DFT results

MnPo [F-43m, No. 216], temperature: 300 by r²SCAN+rVV10 => share of the heat-carrying phonons' scattering that is by four-phonon collisions at 300 K by the Boltzmann equation in r2SCAN 52.0 %, free path beyond which half of the heat is carried at 300 K by the Boltzmann equation in r2SCAN 205.6 nm